Simulation summary

compound, space group, theory, remark, result
tetragonal LiCd2InSe4, I-42m, hybrid DFT (HSE06), -, ΔEf -0.89 eV per atom
1L TiS3 contacted by Cd(0001), -, r2SCAN+rVV10 with HSE06 band edges, "this method failed a lab check: a barrier's change between two contacts, against spectra", φBn 0.172 eV; φBp 0.944 eV